r2SCAN run on Y4IrGa3 in Pmm2 (remark: metallic, and in good metals electrons carry most of the heat) finished: Pugh's ratio B/G = 2.29, longitudinal acoustic velocity = 4.29 km/s, transverse speed of sound = 2.25 km/s, vm = 2.52 km/s, Debye characteristic temperature = 263 K, κ_min = 0.60 W m⁻¹ K⁻¹
r2SCAN run on Ti-V-W-Cr compound TiVWCr in F-43m, cubic (remark: metallic, and in good metals electrons carry most of the heat) finished: Pugh's ratio B/G = 2.57, longitudinal acoustic velocity = 5.38 km/s, transverse speed of sound = 2.73 km/s, vm = 3.05 km/s, Debye characteristic temperature = 375 K, κ_min = 1.0 W m⁻¹ K⁻¹
r²SCAN+rVV10 run on Ca2AgSi (calcium silver silicide) in R3m, rhombohedral finished: Pugh's ratio B/G = 1.80, longitudinal acoustic velocity = 4.13 km/s, transverse speed of sound = 2.33 km/s, vm = 2.60 km/s, Debye characteristic temperature = 250 K, κ_min = 0.51 W m⁻¹ K⁻¹
r2SCAN run on cubic Laves phase HfCr2 (remark: metallic, and in good metals electrons carry most of the heat) finished: Pugh's ratio B/G = 0.94, longitudinal acoustic velocity = 3.93 km/s, transverse speed of sound = 2.61 km/s, vm = 2.85 km/s, Debye characteristic temperature = 339 K, κ_min = 0.81 W m⁻¹ K⁻¹
r2SCAN run on Ca2(CN2)F2 in P-3m1, trigonal finished: Pugh's ratio B/G = 4.07, longitudinal acoustic velocity = 6.36 km/s, transverse speed of sound = 2.73 km/s, vm = 3.09 km/s, Debye characteristic temperature = 380 K, κ_min = 1.1 W m⁻¹ K⁻¹
r2SCAN run on Mg-Rh-Au compound Mg5RhAu4 in P4/mmm, tetragonal (remark: metallic, and in good metals electrons carry most of the heat) finished: Pugh's ratio B/G = 2.60, longitudinal acoustic velocity = 3.87 km/s, transverse speed of sound = 1.95 km/s, vm = 2.19 km/s, Debye characteristic temperature = 254 K, κ_min = 0.66 W m⁻¹ K⁻¹
r2SCAN run on Fe-Ni compound FeNi3 in Imm2, orthorhombic (remark: metallic, and in good metals electrons carry most of the heat) finished: Pugh's ratio B/G = 2.65, longitudinal acoustic velocity = 5.92 km/s, transverse speed of sound = 2.97 km/s, vm = 3.33 km/s, Debye characteristic temperature = 447 K, κ_min = 1.3 W m⁻¹ K⁻¹; vs measured: FeNi3 (phase not stated): Debye temperature 400 K (calorimetric, approximate value, specific heat)
r2SCAN run on Y-Ni-Ga compound Y3NiGa5 in P-62m, hexagonal (remark: metallic, and in good metals electrons carry most of the heat) finished: Pugh's ratio B/G = 1.40, longitudinal acoustic velocity = 5.22 km/s, transverse speed of sound = 3.16 km/s, vm = 3.49 km/s, Debye characteristic temperature = 389 K, κ_min = 0.90 W m⁻¹ K⁻¹
r2SCAN run on Ca4PtO6 (calcium platinum oxide) in R-3c, rhombohedral finished: Pugh's ratio B/G = 2.14, longitudinal acoustic velocity = 6.04 km/s, transverse speed of sound = 3.24 km/s, vm = 3.62 km/s, Debye characteristic temperature = 461 K, κ_min = 1.3 W m⁻¹ K⁻¹
r²SCAN+rVV10 run on C8H24Ge4MnN2S10 in I-4 finished: Pugh's ratio B/G = 1.97, longitudinal acoustic velocity = 3.75 km/s, transverse speed of sound = 2.06 km/s, vm = 2.30 km/s, Debye characteristic temperature = 293 K, κ_min = 0.80 W m⁻¹ K⁻¹
r²SCAN+rVV10 run on BaHfAs2 (barium hafnium arsenide) in P63/mmc, hexagonal (remark: metallic, and in good metals electrons carry most of the heat) finished: Pugh's ratio B/G = 1.70, longitudinal acoustic velocity = 4.15 km/s, transverse speed of sound = 2.38 km/s, vm = 2.65 km/s, Debye characteristic temperature = 266 K, κ_min = 0.56 W m⁻¹ K⁻¹
r2SCAN run on scheelite-type yttrium orthovanadate finished: Pugh's ratio B/G = 2.41, longitudinal acoustic velocity = 7.10 km/s, transverse speed of sound = 3.67 km/s, vm = 4.11 km/s, Debye characteristic temperature = 537 K, κ_min = 1.6 W m⁻¹ K⁻¹